Simulation summary

Q: What does Meep, on r²SCAN+U with the gap of HSE06 give for columbite-type ZnV$_{2}$O$_{6}$?
A: The wire-grid extinction ratio at 248 nm is 42.7 dB and the wire-grid transmittance at 248 nm is 41 %.

Task: estimate the Meep, on r²SCAN result for Ba$_{2}$SrOs$_{3}$Ir$_{3}$B$_{6}$ in No. 22.
Answer: wire-grid extinction ratio at 248 nm 28.1 dB and wire-grid transmittance at 248 nm 44 %

Q: What does Meep, on r²SCAN give for YRhSi in No. 62?
A: The wire-grid extinction ratio at 248 nm is 28.7 dB and the wire-grid transmittance at 248 nm is 44 %.

Task: estimate the Meep, on r²SCAN result for Re3Ru2OsB9 in P63mc.
Answer: wire-grid extinction ratio at 248 nm 39.4 dB and wire-grid transmittance at 248 nm 41 %

Q: What does Meep, on PBEsol give for La2NiSe2S2 in I4/mmm (gap: HSE06, wavelength: 248, period: 100, width: 30, height: 150)?
A: The wire-grid extinction ratio at 248 nm is 36.2 dB and the wire-grid transmittance at 248 nm is 44 %.